{"compound": "rutile tin(IV) oxide", "space_group": "P4_2/mnm", "system": "Ga–In complex (Ga_Sn–In_Sn)", "method": "hybrid DFT (HSE06)", "remark": "the host may rearrange around Ga_Sn–In_Sn(0)", "M_tot (q = 0) [Bohr magnetons]": 0}